Simulation summary

With r2SCAN+rVV10, we obtain for Ge2 Os1 (Cmce) a unit cell volume (Z = 16) of 759.8 Å³.
With r²SCAN, we obtain for Co2 La1 Sb1 Sn1 (P4/nmm) a cell volume V (Z = 2) of 199.9 Å³.
Calculations on SnZrBr6 (R-3) with GGA-PBEsol yield a unit-cell volume (hexagonal axes, Z = 3) of 754.4 Å³.
Calculations on Hf2 O6 Te1 (Aea2) with r²SCAN yield a unit cell volume (36 atoms) of 446.8 Å³.
With revTPSS, we obtain for Co1 Pt3 (Pm3̄m) a unit cell volume (4 atoms) of 56.60 Å³.
With r2SCAN+U, we obtain for K2 O7 V2 Zn1 (P4₂/mnm) a unit-cell volume of 791.0 Å³, a number of formula units Z of 4 and a volume per atom of 16.48 Å³.
Calculations on Cr2 Mo4 Ta3 (P3̄m1) with HSE yield a conventional cell volume (9 atoms) of 137.7 Å³.
With r2SCAN+rVV10, we obtain for H2 O2 Pb1 (P2₁) a unit cell volume of 118.1 Å³, a number of atoms in the cell of 10 and a volume per atom of 11.81 Å³.
With r²SCAN, we obtain for K1 La2 O4 Rb1 (P6̄m2) a unit cell volume (8 atoms) of 153.4 Å³ and a volume per atom of 19.18 Å³.
With rigid-ion Morse (force field), we obtain for Ge1 Mg2 O6 Si1 (Cc) a unit-cell volume (40 atoms) of 465.6 Å³ and a volume per atom of 11.64 Å³.
With GGA-PBEsol, we obtain for Ba1 O6 Sr1 Zr2 (Fmm2) (remark: doubtful: the cells may differ in a second way, such as a distortion that only some of them made, so their differences needn't come from the stated change) a cell volume V of 564.9 Å³ and a number of formula units Z of 4.
With r²SCAN, we obtain for Co1 Cu1 Ni1 Si1 (F4̄3m) a volume of the conventional unit cell (16 atoms) of 172.2 Å³ and a volume per atom of 10.76 Å³.
With HSE, we obtain for Ag2 Ba1 Pb2 (I4/mmm) a unit cell volume (Z = 2) of 293.2 Å³.
With r2SCAN+rVV10+SOC, we obtain for Bi3 F4 Se4 Y1 (P3m1) a conventional cell volume (Z = 1) of 261.8 Å³.
Calculations on Po1 Se2 (P3̄m1) with vdW-DF-cx yield a unit-cell volume (3 atoms) of 84.36 Å³ and a volume per atom of 28.12 Å³.
With r²SCAN, we obtain for PbOs2O4N2 (C2/m) a unit cell volume of 247.1 Å³ and a number of formula units Z of 2.
Calculations on InGaAl4P6 (P3m1) with PET-MAD-S 1.6 (machine-learned potential) yield a unit cell volume of 256.1 Å³ and a number of atoms in the cell of 12.
Calculations on CeNiSi (I41md) with r²SCAN yield a cell volume of 224.2 Å³, a number of formula units Z of 4 and a volume per atom of 18.68 Å³.
With r²SCAN, we obtain for Th2NH3 (P-3m1) a unit cell volume (Z = 1) of 74.40 Å³ and a volume per atom of 12.40 Å³.
Calculations on Ba2AgO2Cl (R-3m) with GGA-PBEsol yield a volume of the conventional unit cell (hexagonal axes) of 452.5 Å³ and a number of formula units Z of 3.
Calculations on AlBN2 (P-4m2) with LDA yield a volume of the unit cell of 31.36 Å³, a number of formula units Z of 1 and a volume per atom of 7.839 Å³.
Calculations on Cs2 H2 S1 Te1 (Pm) with GGA-PBEsol yield a unit cell volume of 205.7 Å³ and a number of formula units Z of 1.
Calculations on Cu2PbAs2 (I-42d) with GGA-PBEsol yield a conventional cell volume of 425.0 Å³ and a number of atoms in the cell of 20.
Calculations on Heusler HfNi₂Al (Fm3̄m) with vdW-DF3-opt1 yield a unit cell volume (Z = 4) of 220.2 Å³.